Simulation summary

Task: estimate the r2SCAN result for Bi5 Ga3 In2 (space group I-4m2).
Answer: volume of the conventional unit cell (20 atoms) 692.3 Å³

Q: What does mBEEF give for Mg1 Ni1 Sc2 (space group P4/mmm)?
A: The volume of the conventional unit cell (Z = 1) is 79.34 Å³ and the volume per atom is 19.84 Å³.

Q: What does PBEsol give for LuOs3B2 (space group P6/mmm)?
A: The volume of the conventional unit cell (6 atoms) is 77.70 Å³.

Task: estimate the r2SCAN result for Ge1 Si1 (space group Pmma).
Answer: volume of the conventional unit cell 171.2 Å³ and number of formula units Z 4

Task: estimate the r2SCAN result for Li2CaSn (space group Fm-3m).
Answer: volume of the conventional unit cell 331.2 Å³, number of formula units Z 4 and volume per atom 20.70 Å³

Task: estimate the PET-OMat-S+D3(BJ) (machine-learned potential) result for Hf1 S2 Se6 Ti1 Zr2 (space group P1).
Answer: volume of the conventional unit cell 274.3 Å³ and number of formula units Z 1

Q: What does r2SCAN give for beta-cryolite (Na$_3$AlF$_6$) (space group Immm)?
A: The volume of the conventional unit cell (Z = 2) is 245.8 Å³.

Task: estimate the PBEsol result for YInPbCl6 (space group P312).
Answer: volume of the conventional unit cell 290.6 Å³ and number of formula units Z 1

Task: estimate the r2SCANh result for half-Heusler HfIrBi.
Answer: volume of the conventional unit cell 260.5 Å³ and number of formula units Z 4

Task: estimate the PBE+U result for Al1 O5 Sr2 V1 (space group Ima2).
Answer: volume of the conventional unit cell 488.9 Å³ and number of formula units Z 4

Q: What does r2SCAN+rVV10 give for Se1 Ta1 Te1 (space group P3m1)?
A: The volume of the conventional unit cell (Z = 1) is 73.80 Å³.

Task: estimate the PBEsol result for Ta2Nb4As3N3 (space group Cm).
Answer: volume of the conventional unit cell 332.5 Å³ and number of formula units Z 2